When electrons in the conduction band of TeSe2 [C2] is calculated with HSE06 with spin–orbit coupling, the peak relaxation-time-normalized power factor at 300 K is 16 ×10¹⁰ W/(m K² s), the peak relaxation-time-normalized power factor at 600 K is 49 ×10¹⁰ W/(m K² s) and the peak relaxation-time-normalized power factor at 900 K is 85 ×10¹⁰ W/(m K² s). We ran r²SCAN on Mo4P3 [Pnma] and found that its reflectivity at 450 nm is 53 %, its reflectivity at 550 nm is 53 %, its reflectivity at 633 nm is 55 % and its reflectivity at 650 nm is 55 %.